{"compound": "monoclinic Bi₂YLi₃Se₆", "space_group": "C2/m", "method": "r2SCAN", "field gradient Vzz (Y) [×10²¹ V/m²]": -0.24, "field gradient's asymmetry (Y)": 0.24, "field gradient Vzz (Bi) [×10²¹ V/m²]": 1.11, "field gradient's asymmetry (Bi)": 0.27, "quadrupole coupling size (Bi) [MHz]": 11.3, "highest NQR line (Bi) [MHz]": 1.87}
{"compound": "NASICON-type BaZr₄P₆O₂₄", "method": "r2SCAN", "highest polar longitudinal frequency [cm-1]": 1236}
{"compound": "rhombohedral K₂IrI₆O₁₈", "space_group": "R3̄", "method": "r2SCAN", "quadrupole coupling size (I) [MHz]": 937, "highest NQR line (I) [MHz]": 277}
{"compound": "tetragonal SnIn₂S", "space_group": "I4̄2d", "method": "r2SCAN+rVV10", "bulk modulus [GPa]": 46}
{"compound": "KCu2NbSe4", "space_group": "Ama2", "system": "interstitial Se", "method": "r2SCAN+rVV10 with HSE06 band edges", "unpaired electrons (charge 0)": 0.00, "unpaired electrons (charge -1)": 1, "unpaired electrons (charge -2)": 0.00}
{"compound": "wolframite-type WMgO₄", "system": "Fe_Mg", "method": "r2SCAN with HSE06 band edges", "remark": "further charges may be stable", "transition level below conduction band (+3/+2) [eV]": 4.12, "transition level below conduction band (+2/+1) [eV]": 4.09, "transition level above valence band (+1/0) [eV]": 3.06, "transition level below conduction band (+1/0) [eV]": 1.79}
{"compound": "tetragonal TlTa₃", "space_group": "P4/mmm", "method": "PET-OMAD-S (machine-learned potential)", "remark": "without LO-TO splitting", "highest zone-center phonon [cm⁻¹]": 189}
{"compound": "orthorhombic Cd₂SnTe₃", "space_group": "Ama2", "method": "PET-OMat-S (machine-learned potential)", "lowest optical phonon at the zone centre (negative if imaginary) [cm⁻¹]": 19.54}